First-principles data

wurtz-stannite Li2CdGeO4 / r²SCAN / field gradient Vzz (Li): 0.027 ×10²¹ V/m² / field gradient's asymmetry (Li): 0.31 / quadrupole coupling size (Li): 0.026 MHz / highest NQR line (Li): 0.013 MHz / field gradient Vzz (Cd): -7.20 ×10²¹ V/m² / field gradient's asymmetry (Cd): 0.41
ZnCoFe4O8 (space group R3m, #160) / r2SCAN+U / field gradient Vzz (Zn): -0.76 ×10²¹ V/m² / field gradient's asymmetry (Zn): 0.00 / quadrupole coupling size (Zn): 2.24 MHz / highest NQR line (Zn): 0.672 MHz / field gradient Vzz (Co): 0.20 ×10²¹ V/m² / field gradient's asymmetry (Co): 0.00
La2YSb3 (space group C2/m, #12) / r2SCAN+rVV10 / field gradient Vzz (Y): -0.12 ×10²¹ V/m² / field gradient's asymmetry (Y): 0.80
C13H9NO2 (space group P21, #4) / r2SCAN+rVV10 / field gradient Vzz (N): -3.87 ×10²¹ V/m² / field gradient's asymmetry (N): 0.16 / quadrupole coupling size (N): 1.91 MHz / highest NQR line (N): 1.51 MHz